Computed values

At the r²SCAN+rVV10 level, IrGe4(0001) on a K2Pt(111) substrate shows a shortest distance across of 2.36 Å and an interface dipole of 3.16 eV.
According to r²SCAN+rVV10, YPt3(111) on a SrCl2(111) substrate has a shortest distance across of 2.53 Å and an interface dipole of 0.59 eV.